## Mg2Ni4AsP3 [Amm2], +3.6% [100]/[001] shear strain
r²SCAN results
lowest optical phonon at the zone centre (negative if imaginary): 80.41 cm⁻¹

## ordered In0.25Al0.75Bi [P3m1], constrained to the InAl3Sb4 lattice
rev-vdW-DF2 results
lowest optical phonon at the zone centre (negative if imaginary): 14.76 cm⁻¹